First-principles data

rev-vdW-DF2 predicts that Ge<sub>2</sub>Se<sub>3</sub> (space group #166) has a net moment m per formula unit of 0.00 Bohr magnetons.
r²SCAN+U predicts that CoRb<sub>2</sub>Te<sub>3</sub>O<sub>12</sub> (space group #12) has a magnetic moment of 0.00 μB per formula unit.
DFT-r2SCAN predicts that Fe<sub>2</sub>Ba<sub>2</sub>O<sub>5</sub> (space group #123) has a total spin moment of 0.00 μB per formula unit.
DFT-r2SCAN gives Bi<sub>2</sub>MnZr<sub>3</sub>Hf<sub>3</sub> (space group #189) a magnetic moment of 0.00 μB per formula unit.
r²SCAN+D4 gives LiOH (space group #129) a net magnetic moment of 0.00 μB per formula unit.
DFT-r2SCAN gives CrWB<sub>2</sub> (space group #119) a magnetic moment of 0.00 μB/formula unit.
DFT-PBE predicts that Sn<sub>4</sub>Fe<sub>7</sub> (space group #187) (remark: another spin order may be lower) has a magnetic moment per formula unit of 15.38 μB.
DFT-r2SCAN predicts that MoSc<sub>2</sub>Ba<sub>3</sub>O<sub>9</sub> (space group #164) has a total magnetic moment of 0.00 μB per formula unit.
DFT-r2SCAN predicts that PdP<sub>3</sub>O<sub>9</sub> (space group #2) has a total magnetic moment per formula unit of 1.00 μB.
DFT-r2SCAN predicts that MoSrSiO<sub>6</sub> (space group #163) has a magnetic moment per formula unit of 0.00 μB.
DFT-r2SCAN predicts that PdSb<sub>2</sub> (space group #139) has a magnetic moment per formula unit of 0.00 μB.
DFT-r2SCAN predicts that RbHgZnF6 (space group C2/m) has a total spin moment per formula unit of 0.00 μB.
DFT-HSE06 gives Mn<sub>3</sub>Ge (space group #194) a net magnetic moment of 9.78 μB per formula unit.
DFT (LDA) predicts that 2H-VS<sub>2</sub> (space group #194) has a magnetic moment of 0.00 μB per formula unit.
r²SCAN+rVV10 gives Ta<sub>2</sub>NdO<sub>6</sub>F (space group #74) (remark: 4f moments left out) a total spin moment of 0.00 μB/formula unit.
DFT (LDA) gives AlCuNiTi (space group #99) a magnetic moment of 0.00 μB/formula unit.
DFT-HSE06 predicts that Mn<sub>2</sub>CuCrO<sub>4</sub>F<sub>4</sub> (space group #71) (remark: another spin order may be lower) has a net moment m per formula unit of 11.00 Bohr magnetons.
DFT-r2SCAN gives TiLaLiO<sub>4</sub> (space group #40) a total magnetic moment of 0.00 μB per formula unit.
DFT-PBEsol gives TiScNa<sub>2</sub>O<sub>4</sub> (space group #10) (remark: another spin order may be lower) a total spin moment per formula unit of 0.94 μB.
DFT-r2SCAN gives Rb2ZnGeO4 (space group Pc) a net magnetic moment of 0.00 μB per formula unit.
rMS-RPBEl gives VMg<sub>4</sub>O<sub>5</sub> (space group #87) (remark: not the ground state) a total spin moment of 3.0 μB per formula unit.
HISS predicts that inverse Heusler CoMn<sub>2</sub>Si has a total magnetic moment of 9.0 μB per formula unit.
vdW-DF-cx predicts that RhIr<sub>2</sub>Fe (space group #119) (remark: other calculations of this phase find no net moment) has a total magnetic moment of 2.77 μB per formula unit.
DFT-r2SCAN predicts that CoMgO<sub>2</sub> (space group #12) has a magnetic moment per formula unit of 0.6 μB.
r²SCAN+rVV10 gives Zr2AlSb2 (space group Cmce) a net magnetic moment of 0.00 μB/formula unit.
DFT-r2SCAN predicts that LiBiSb2 (space group P-3m1) has a net moment of 0.00 μB/formula unit.
DFT-r2SCAN predicts that NbHf<sub>15</sub>Ge<sub>16</sub> (space group #8) has a net magnetic moment of 0.00 μB per formula unit.
r²SCAN+U predicts that AgCrS<sub>2</sub>O<sub>8</sub> (space group #12) has a net magnetic moment of 0.00 μB per formula unit.
r²SCAN+rVV10 gives SrTlCl<sub>3</sub> (space group #62) a total magnetic moment of 0.00 μB per formula unit.
WC predicts that VF<sub>3</sub> (space group #167) has a net moment m per formula unit of 2.0 Bohr magnetons.
DFT-r2SCAN predicts that Pd6NiBi (space group P4/mmm) (remark: another spin order may be lower) has a total spin moment of 1.99 μB/formula unit.
r²SCAN+rVV10 predicts that U<sub>2</sub>TlLi<sub>3</sub>Se<sub>6</sub> (space group #12) has a total spin moment per formula unit of 4.00 μB.